We ran r2SCAN with spin–orbit coupling on BiSe$_{2}$ (space group C2/m) (remark: The undoped crystal's own electrons and holes change the coefficient by 10 μV/K or more up to 10¹⁹ per cm³ at 600 K and up to 10²⁰ at 900 K, and the second set's often at heavier doping and lower temperature too. Those values, of which some even have their sign reversed, hang on the gap, and on giving electrons and holes the same relaxation time. r2SCAN usually makes a gap too narrow. HSE06 gives these bands a gap of 0.45 eV) and found that its undoped conductivity-to-relaxation-time ratio in the third most conductive principal direction at room temperature is 0.0018 ×10¹⁸ per Ω m s, its undoped conductivity-to-relaxation-time ratio in the third most conductive principal direction at 600 K is 0.13 ×10¹⁸ per Ω m s and its undoped conductivity-to-relaxation-time ratio in the third most conductive principal direction at 900 K is 0.75 ×10¹⁸ per Ω m s.

When SrIr$_{2}$Ge$_{2}$ (space group I4/mmm) is calculated with r2SCAN with spin–orbit coupling (remark: The undoped crystal's own electrons and holes change the coefficient by 10 μV/K or more up to 10²¹ per cm³ at 300 K, up to 10²¹ at 600 K and up to 10²¹ at 900 K, and the second set's often at heavier doping and lower temperature too. Those values, of which some even have their sign reversed, hang on the overlap, and on giving electrons and holes the same relaxation time. HSE06 gives these bands no gap), the 300 K conductivity-to-relaxation-time ratio (undoped) is 310 ×10¹⁸ per Ω m s, the 600 K conductivity-to-relaxation-time ratio (undoped) is 310 ×10¹⁸ per Ω m s and the 900 K conductivity-to-relaxation-time ratio (undoped) is 310 ×10¹⁸ per Ω m s.

We ran HSE06 with spin–orbit coupling on Ba$_{4}$Hf$_{3}$S$_{10}$ (space group I4/mmm) and found that its intrinsic a-axis conductivity per unit relaxation time (σ$_{a}$/τ) at T = 900 K is 0.0031 ×10¹⁸ per Ω m s.

We ran HSE06 with spin–orbit coupling on Ag$_{2}$HgSiTe$_{4}$ (space group I-42m) and found that its intrinsic a-axis conductivity per unit relaxation time (σ$_{a}$/τ) at room temperature is 7.3e-05 ×10¹⁸ per Ω m s, its intrinsic a-axis conductivity per unit relaxation time (σ$_{a}$/τ) at T = 600 K is 0.024 ×10¹⁸ per Ω m s, its intrinsic a-axis conductivity per unit relaxation time (σ$_{a}$/τ) at T = 900 K is 0.24 ×10¹⁸ per Ω m s, its relaxation-time-normalized electrical conductivity of the undoped crystal parallel to the c axis at room temperature is 6.1e-05 ×10¹⁸ per Ω m s, its relaxation-time-normalized electrical conductivity of the undoped crystal parallel to the c axis at 600 K is 0.019 ×10¹⁸ per Ω m s and its relaxation-time-normalized electrical conductivity of the undoped crystal parallel to the c axis at 900 K is 0.17 ×10¹⁸ per Ω m s.

When zinc-blende InSb (space group F-43m) is calculated with HSE06 with spin–orbit coupling, the 300 K conductivity-to-relaxation-time ratio (undoped) is 0.083 ×10¹⁸ per Ω m s, the 600 K conductivity-to-relaxation-time ratio (undoped) is 0.47 ×10¹⁸ per Ω m s and the 900 K conductivity-to-relaxation-time ratio (undoped) is 1.1 ×10¹⁸ per Ω m s.

We ran r2SCAN with spin–orbit coupling on D023 Pd$_{3}$In (remark: The undoped crystal's own electrons and holes change the coefficient by 10 μV/K or more up to 10²¹ per cm³ at 300 K, up to 10²¹ at 600 K and up to 10²¹ at 900 K, and the second set's often at heavier doping and lower temperature too. Those values, of which some even have their sign reversed, hang on the overlap, and on giving electrons and holes the same relaxation time) and found that its intrinsic a-axis conductivity per unit relaxation time (σ$_{a}$/τ) at room temperature is 220 ×10¹⁸ per Ω m s, its intrinsic a-axis conductivity per unit relaxation time (σ$_{a}$/τ) at T = 600 K is 210 ×10¹⁸ per Ω m s, its intrinsic a-axis conductivity per unit relaxation time (σ$_{a}$/τ) at T = 900 K is 220 ×10¹⁸ per Ω m s, its relaxation-time-normalized electrical conductivity of the undoped crystal parallel to the c axis at room temperature is 180 ×10¹⁸ per Ω m s, its relaxation-time-normalized electrical conductivity of the undoped crystal parallel to the c axis at 600 K is 170 ×10¹⁸ per Ω m s and its relaxation-time-normalized electrical conductivity of the undoped crystal parallel to the c axis at 900 K is 180 ×10¹⁸ per Ω m s.

We ran r2SCAN with spin–orbit coupling on BaIn$_{2}$P$_{2}$ (space group P2$_{1}$/m) (remark: The undoped crystal's own electrons and holes change the coefficient by 10 μV/K or more up to 10¹⁹ per cm³ at 900 K, and the second set's often at heavier doping and lower temperature too. Those values hang on the gap, and on giving electrons and holes the same relaxation time. r2SCAN usually makes a gap too narrow. HSE06 gives these bands a gap of 0.96 eV) and found that its 600 K conductivity-to-relaxation-time ratio (undoped) is 0.0056 ×10¹⁸ per Ω m s and its 900 K conductivity-to-relaxation-time ratio (undoped) is 0.094 ×10¹⁸ per Ω m s.

When BaAu$_{2}$P$_{4}$ (space group Fddd) is calculated with r2SCAN with spin–orbit coupling (remark: The undoped crystal's own electrons and holes change the coefficient by 10 μV/K or more up to 10¹⁸ per cm³ at 600 K and up to 10¹⁹ at 900 K, and the second set's often at heavier doping and lower temperature too. Those values hang on the gap, and on giving electrons and holes the same relaxation time. r2SCAN usually makes a gap too narrow. HSE06 gives these bands a gap of 0.74 eV), the relaxation-time-normalized electrical conductivity of the undoped crystal parallel to the c axis at room temperature is 0.00011 ×10¹⁸ per Ω m s, the relaxation-time-normalized electrical conductivity of the undoped crystal parallel to the c axis at 600 K is 0.031 ×10¹⁸ per Ω m s and the relaxation-time-normalized electrical conductivity of the undoped crystal parallel to the c axis at 900 K is 0.23 ×10¹⁸ per Ω m s.

When Ho$_{2}$Mo$_{2}$C$_{3}$ (space group C2/m) is calculated with r2SCAN with spin–orbit coupling (remark: The undoped crystal's own electrons and holes change the coefficient by 10 μV/K or more up to 10²¹ per cm³ at 300 K, up to 10²¹ at 600 K and up to 10²¹ at 900 K, and the second set's often at heavier doping and lower temperature too. Those values, of which some even have their sign reversed, hang on the overlap, and on giving electrons and holes the same relaxation time. r2SCAN can close a real gap), the 300 K conductivity-to-relaxation-time ratio (undoped) is 170 ×10¹⁸ per Ω m s, the 600 K conductivity-to-relaxation-time ratio (undoped) is 170 ×10¹⁸ per Ω m s and the 900 K conductivity-to-relaxation-time ratio (undoped) is 180 ×10¹⁸ per Ω m s.

We ran r2SCAN with spin–orbit coupling on Sc$_{3}$VO$_{7}$ (space group C222$_{1}$) and found that its intrinsic a-axis conductivity per unit relaxation time (σ$_{a}$/τ) at T = 900 K is 8.3e-05 ×10¹⁸ per Ω m s, its σ$_{b}$/τ (undoped, 900 K) is 8.3e-05 ×10¹⁸ per Ω m s and its relaxation-time-normalized electrical conductivity of the undoped crystal parallel to the c axis at 900 K is 0.00014 ×10¹⁸ per Ω m s.

We ran r2SCAN with spin–orbit coupling on half-Heusler ScPdBi (remark: The undoped crystal's own electrons and holes change the coefficient by 10 μV/K or more up to 10¹⁹ per cm³ at 300 K, up to 10²⁰ at 600 K and up to 10²⁰ at 900 K, and the second set's often at heavier doping and lower temperature too. Those values hang on the gap, and on giving electrons and holes the same relaxation time. HSE06 gives these bands a gap of 0.24 eV) and found that its 300 K conductivity-to-relaxation-time ratio (undoped) is 0.18 ×10¹⁸ per Ω m s, its 600 K conductivity-to-relaxation-time ratio (undoped) is 2.1 ×10¹⁸ per Ω m s and its 900 K conductivity-to-relaxation-time ratio (undoped) is 6.1 ×10¹⁸ per Ω m s.

When ThAgPO (space group P4/nmm) is calculated with HSE06 with spin–orbit coupling, the 300 K conductivity-to-relaxation-time ratio (undoped) is 0.0026 ×10¹⁸ per Ω m s, the 600 K conductivity-to-relaxation-time ratio (undoped) is 0.13 ×10¹⁸ per Ω m s and the 900 K conductivity-to-relaxation-time ratio (undoped) is 0.58 ×10¹⁸ per Ω m s.

When tetragonal Ru$_{2}$Ge$_{3}$ is calculated with r2SCAN with spin–orbit coupling (remark: The undoped crystal's own electrons and holes change the coefficient by 10 μV/K or more up to 10¹⁸ per cm³ at 600 K and up to 10¹⁹ at 900 K, and the second set's often at heavier doping and lower temperature too. Those values hang on the gap, and on giving electrons and holes the same relaxation time. HSE06 gives these bands a gap of 0.78 eV), the intrinsic a-axis conductivity per unit relaxation time (σ$_{a}$/τ) at room temperature is 0.00029 ×10¹⁸ per Ω m s, the intrinsic a-axis conductivity per unit relaxation time (σ$_{a}$/τ) at T = 600 K is 0.069 ×10¹⁸ per Ω m s, the intrinsic a-axis conductivity per unit relaxation time (σ$_{a}$/τ) at T = 900 K is 0.52 ×10¹⁸ per Ω m s, the relaxation-time-normalized electrical conductivity of the undoped crystal parallel to the c axis at room temperature is 0.00069 ×10¹⁸ per Ω m s, the relaxation-time-normalized electrical conductivity of the undoped crystal parallel to the c axis at 600 K is 0.16 ×10¹⁸ per Ω m s and the relaxation-time-normalized electrical conductivity of the undoped crystal parallel to the c axis at 900 K is 1.2 ×10¹⁸ per Ω m s.

When Zn$_{2}$SnO$_{4}$ (space group Cmmm) is calculated with r2SCAN with spin–orbit coupling (remark: The undoped crystal's own electrons and holes change the coefficient by 10 μV/K or more up to 10¹⁸ per cm³ at 900 K, and the second set's often at heavier doping and lower temperature too. Those values hang on the gap, and on giving electrons and holes the same relaxation time. r2SCAN usually makes a gap too narrow. HSE06 gives these bands a gap of 2.49 eV), the 900 K conductivity-to-relaxation-time ratio (undoped) is 0.0042 ×10¹⁸ per Ω m s.

We ran HSE06 with spin–orbit coupling on Ga2AlTe3 (space group C2/m) and found that its intrinsic conductivity per unit relaxation time (σ/τ) along the best-conducting principal axis at T = 900 K is 9.3e-05 ×10¹⁸ per Ω m s, its undoped electrical conductivity normalised by relaxation time τ (second principal axis, 900 K) is 9.2e-05 ×10¹⁸ per Ω m s and its undoped conductivity-to-relaxation-time ratio in the third most conductive principal direction at 900 K is 5.7e-05 ×10¹⁸ per Ω m s.

We ran r2SCAN with spin–orbit coupling on MgCdTe$_{2}$ (space group P3m1) (remark: The undoped crystal's own electrons and holes change the coefficient by 10 μV/K or more up to 10¹⁸ per cm³ at 900 K, and the second set's often at heavier doping and lower temperature too. Those values hang on the gap, and on giving electrons and holes the same relaxation time. r2SCAN usually makes a gap too narrow. HSE06 gives these bands a gap of 1.52 eV) and found that its 600 K conductivity-to-relaxation-time ratio (undoped) is 4e-05 ×10¹⁸ per Ω m s and its 900 K conductivity-to-relaxation-time ratio (undoped) is 0.0048 ×10¹⁸ per Ω m s.

When Y$_{2}$Ti$_{2}$O$_{5}$Se$_{2}$ (space group I4/mmm) is calculated with r2SCAN with spin–orbit coupling (remark: The undoped crystal's own electrons and holes change the coefficient by 10 μV/K or more up to 10¹⁹ per cm³ at 600 K and up to 10²⁰ at 900 K, and the second set's often at heavier doping and lower temperature too. Those values, of which some even have their sign reversed, hang on the gap, and on giving electrons and holes the same relaxation time. r2SCAN usually makes a gap too narrow. HSE06 gives these bands a gap of 1.13 eV), the 300 K conductivity-to-relaxation-time ratio (undoped) is 0.0012 ×10¹⁸ per Ω m s, the 600 K conductivity-to-relaxation-time ratio (undoped) is 0.13 ×10¹⁸ per Ω m s and the 900 K conductivity-to-relaxation-time ratio (undoped) is 0.79 ×10¹⁸ per Ω m s.

When SnGe$_{3}$Te$_{4}$ (space group Pmn2$_{1}$) is calculated with r2SCAN with spin–orbit coupling (remark: The undoped crystal's own electrons and holes change the coefficient by 10 μV/K or more up to 10¹⁸ per cm³ at 600 K and up to 10¹⁹ at 900 K, and the second set's often at heavier doping and lower temperature too. Those values hang on the gap, and on giving electrons and holes the same relaxation time. r2SCAN usually makes a gap too narrow. HSE06 gives these bands a gap of 0.64 eV), the relaxation-time-normalized electrical conductivity of the undoped crystal parallel to the c axis at room temperature is 6.9e-05 ×10¹⁸ per Ω m s, the relaxation-time-normalized electrical conductivity of the undoped crystal parallel to the c axis at 600 K is 0.030 ×10¹⁸ per Ω m s and the relaxation-time-normalized electrical conductivity of the undoped crystal parallel to the c axis at 900 K is 0.37 ×10¹⁸ per Ω m s.

When CaSb4Te7 (space group P-3m1) is calculated with HSE06 with spin–orbit coupling, the 300 K conductivity-to-relaxation-time ratio (undoped) is 0.024 ×10¹⁸ per Ω m s, the 600 K conductivity-to-relaxation-time ratio (undoped) is 0.32 ×10¹⁸ per Ω m s and the 900 K conductivity-to-relaxation-time ratio (undoped) is 0.94 ×10¹⁸ per Ω m s.

When Hg$_{2}$SnSe$_{4}$ (space group I-4) is calculated with r2SCAN with spin–orbit coupling (remark: The undoped crystal's own electrons and holes change the coefficient by 10 μV/K or more up to 10¹⁸ per cm³ at 600 K and up to 10¹⁹ at 900 K, and the second set's often at heavier doping and lower temperature too. Those values, of which some even have their sign reversed, hang on the gap, and on giving electrons and holes the same relaxation time. r2SCAN usually makes a gap too narrow. HSE06 gives these bands a gap of 0.91 eV), the 300 K conductivity-to-relaxation-time ratio (undoped) is 6.6e-05 ×10¹⁸ per Ω m s, the 600 K conductivity-to-relaxation-time ratio (undoped) is 0.025 ×10¹⁸ per Ω m s and the 900 K conductivity-to-relaxation-time ratio (undoped) is 0.24 ×10¹⁸ per Ω m s.

We ran HSE06 with spin–orbit coupling on LuAuSi (space group P-6m2) and found that its intrinsic a-axis conductivity per unit relaxation time (σ$_{a}$/τ) at room temperature is 98 ×10¹⁸ per Ω m s, its intrinsic a-axis conductivity per unit relaxation time (σ$_{a}$/τ) at T = 600 K is 100 ×10¹⁸ per Ω m s, its intrinsic a-axis conductivity per unit relaxation time (σ$_{a}$/τ) at T = 900 K is 100 ×10¹⁸ per Ω m s, its relaxation-time-normalized electrical conductivity of the undoped crystal parallel to the c axis at room temperature is 59 ×10¹⁸ per Ω m s, its relaxation-time-normalized electrical conductivity of the undoped crystal parallel to the c axis at 600 K is 60 ×10¹⁸ per Ω m s and its relaxation-time-normalized electrical conductivity of the undoped crystal parallel to the c axis at 900 K is 62 ×10¹⁸ per Ω m s.

When InSnSbSe (space group R3m) is calculated with HSE06 with spin–orbit coupling, the intrinsic a-axis conductivity per unit relaxation time (σ$_{a}$/τ) at room temperature is 17 ×10¹⁸ per Ω m s, the intrinsic a-axis conductivity per unit relaxation time (σ$_{a}$/τ) at T = 600 K is 19 ×10¹⁸ per Ω m s, the intrinsic a-axis conductivity per unit relaxation time (σ$_{a}$/τ) at T = 900 K is 22 ×10¹⁸ per Ω m s, the relaxation-time-normalized electrical conductivity of the undoped crystal parallel to the c axis at room temperature is 2.8 ×10¹⁸ per Ω m s, the relaxation-time-normalized electrical conductivity of the undoped crystal parallel to the c axis at 600 K is 3.1 ×10¹⁸ per Ω m s and the relaxation-time-normalized electrical conductivity of the undoped crystal parallel to the c axis at 900 K is 3.4 ×10¹⁸ per Ω m s.

We ran HSE06 with spin–orbit coupling on LiSrSb (space group Pnma) and found that its intrinsic a-axis conductivity per unit relaxation time (σ$_{a}$/τ) at T = 600 K is 0.00021 ×10¹⁸ per Ω m s, its intrinsic a-axis conductivity per unit relaxation time (σ$_{a}$/τ) at T = 900 K is 0.010 ×10¹⁸ per Ω m s, its σ$_{b}$/τ (undoped, 600 K) is 0.00025 ×10¹⁸ per Ω m s, its σ$_{b}$/τ (undoped, 900 K) is 0.013 ×10¹⁸ per Ω m s, its relaxation-time-normalized electrical conductivity of the undoped crystal parallel to the c axis at 600 K is 0.00014 ×10¹⁸ per Ω m s and its relaxation-time-normalized electrical conductivity of the undoped crystal parallel to the c axis at 900 K is 0.0082 ×10¹⁸ per Ω m s.

We ran r2SCAN with spin–orbit coupling on AuS (space group C2/m) (remark: The undoped crystal's own electrons and holes change the coefficient by 10 μV/K or more up to 10¹⁸ per cm³ at 600 K and up to 10¹⁹ at 900 K, and the second set's often at heavier doping and lower temperature too. Those values, of which some even have their sign reversed, hang on the gap, and on giving electrons and holes the same relaxation time. r2SCAN usually makes a gap too narrow. HSE06 gives these bands a gap of 1.00 eV) and found that its undoped conductivity-to-relaxation-time ratio in the third most conductive principal direction at room temperature is 2e-05 ×10¹⁸ per Ω m s, its undoped conductivity-to-relaxation-time ratio in the third most conductive principal direction at 600 K is 0.017 ×10¹⁸ per Ω m s and its undoped conductivity-to-relaxation-time ratio in the third most conductive principal direction at 900 K is 0.20 ×10¹⁸ per Ω m s.